{"formula": "rhombohedral Ba2Br3H3O3Sr", "sg": "#146", "case": "-1% uniaxial strain along [11-20]", "xc": "DFT-PBEsol", "energy relative to the unstrained cell [meV/atom]": 0.230, "uniaxial stress, positive in tension [GPa]": -0.356}
{"formula": "hexagonal InKO2", "sg": "#194", "case": "+2% biaxial strain in the (11-20) plane, other dimensions held", "xc": "MACE-MPA-0 (machine-learned potential)", "energy relative to the unstrained cell [meV/atom]": 6.692, "mean in-plane stress, positive in tension [GPa]": 3.367}
{"formula": "monoclinic AsITe", "sg": "#11", "case": "+1.2% biaxial strain in the (100) plane", "xc": "PET-OMat-S+D3(BJ) (machine-learned potential)", "energy relative to the unstrained cell [meV/atom]": 1.523, "mean in-plane stress, positive in tension [GPa]": 0.632}
{"formula": "hexagonal CoMn5", "sg": "#189", "case": "+1.5% shear strain between [0001] and [11-20]", "xc": "MACE-MPA-0 (machine-learned potential)", "energy relative to the unstrained cell [meV/atom]": 0.416, "shear stress [GPa]": 0.836}